Computed values

Rb2PaPuO6 (P4/mmm) by r²SCAN -> conventional cell volume 163.2 Å³, number of formula units Z 1, volume per atom 16.32 Å³
Rb2N3I (#139) by r2SCAN+rVV10 -> conventional cell volume (Z = 2) 308.8 Å³
V3Mg2CsO10 (#123) by PBE+U -> conventional cell volume (16 atoms) 205.3 Å³
ZnCd3Te2Se2 (#38) by Stillinger-Weber (force field) -> conventional cell volume (16 atoms) 469.0 Å³, volume per atom 29.31 Å³
Mn5FeSi2 (P4/mmm) by r²SCAN -> conventional cell volume (Z = 1) 95.60 Å³, volume per atom 11.95 Å³
zinc germanium diphosphide (#21) by vdW-DF3-opt2 -> conventional cell volume 159.4 Å³, number of atoms in the cell 8, volume per atom 19.92 Å³
Sb3Ga2P5 (#160) by PBEsol -> conventional cell volume (hexagonal axes) 752.5 Å³, number of formula units Z 3
Al8Ni4CuCo (#10) by r²SCAN -> conventional cell volume (Z = 1) 182.3 Å³
C20H16N2O8 (#2) by r2SCAN+rVV10 -> conventional cell volume 431.0 Å³, number of atoms in the cell 46
lithium zinc orthophosphate (#82) by PBEsol+U -> conventional cell volume (Z = 2) 163.1 Å³
Sc2BC2 (#139) by r²SCAN -> conventional cell volume (10 atoms) 119.0 Å³, volume per atom 11.90 Å³
Sc2CdS4 thiospinel by r2SCAN+rVV10 -> conventional cell volume 1238 Å³, number of formula units Z 8
Mo8Nb2Ta (#12) by r²SCAN -> conventional cell volume 356.5 Å³, number of atoms in the cell 22
strontium zirconium selenide (#194) by r²SCAN -> conventional cell volume (10 atoms) 279.2 Å³, volume per atom 27.92 Å³
iron monoxide (#84) by r2SCAN+U -> conventional cell volume 182.4 Å³, number of formula units Z 8
TlLi2AsSe4 (#121) by HSE06 -> conventional cell volume (16 atoms) 413.8 Å³
Rb2BO3 (P63/mmc) by r²SCAN -> conventional cell volume 234.6 Å³, number of formula units Z 2, volume per atom 19.55 Å³
TiTaC (#160) by r²SCAN -> conventional cell volume (hexagonal axes) 122.0 Å³, number of atoms in the cell 9
orthorhombic InS (Pnnm) by MACE-MPA-0+D3(BJ) (machine-learned potential) -> conventional cell volume (Z = 4) 187.1 Å³
ZrVS3Te (#156) by HSE06+D3(BJ) -> conventional cell volume 127.6 Å³, number of formula units Z 1
defect chalcopyrite zinc aluminum telluride by r2SCAN+rVV10 -> conventional cell volume (14 atoms) 425.7 Å³
Cu2SiSe3 (#9) by r²SCAN -> conventional cell volume 496.4 Å³, number of atoms in the cell 24
Ag32MoY31 (#229) by r²SCAN -> conventional cell volume (128 atoms) 3020 Å³, volume per atom 23.59 Å³
Al3Ga4Ge14P7 (#25) by r²SCAN -> conventional cell volume 604.8 Å³, number of atoms in the cell 28